Computed values

YAsS3 [Ama2] by r2SCAN+rVV10 => average vibrational frequency of the yttrium atoms 144 cm^-1, average vibrational frequency of the arsenic atoms 168 cm^-1, average vibrational frequency of the sulfur atoms 222 cm^-1
NaSrP [P-62m, hexagonal] by r2SCAN+rVV10 => average vibrational frequency of the sodium atoms 182 cm^-1, average vibrational frequency of the strontium atoms 107 cm^-1, average vibrational frequency of the phosphorus atoms 198 cm^-1